Simulation summary

We ran r²SCAN on WBeB in P-6m2 and found that its E_form is -0.28 eV per atom.
We ran r²SCAN on ThMn2P2 in P21/m and found that its E_form is -0.84 eV per atom.
When LiCoNiGe in F-43m, no. 216 is calculated with r²SCAN, the E_form is -0.24 eV per atom.
When scandium(III) chloride in R-3, no. 148 is calculated with r²SCAN+D4, the E_form is -2.50 eV per atom. Experiment gives it a formation enthalpy of -922 kJ/mol, or -2.39 eV/atom (298 K).
We ran PBE on CsAg3Se2 in P-3m1, no. 164 and found that its E_form is -0.48 eV per atom.
When KCd2Zn2P3 in R-3m is calculated with r²SCAN, the E_form is -0.36 eV per atom.
When Ba2MnIrSi2 in P-4m2, no. 115 is calculated with r²SCAN, the E_form is -0.60 eV per atom.
We ran r²SCAN on Cs2Pb2(CO3)2(O2) in C2/m, no. 12 and found that its E_form is -1.44 eV per atom.